DFT results

Hg$_{2}$Te$_{3}$Zn (Cc), Vac$_{\mathrm{Te}}$, 4a position (0.14, 0.08, 0.38), optimal growth conditions for forming this defect | r2SCAN+rVV10 with HSE06 band edges | formation energy with Fermi level in mid gap: 1.46 eV
enargite-type Cu$_{3}$PS$_{4}$, N$_{\mathrm{S}}$, 2a position (0, 0.14, 0.62), optimal growth conditions for forming this defect | r2SCAN with HSE06 band edges | formation energy with Fermi level in mid gap: 1.27 eV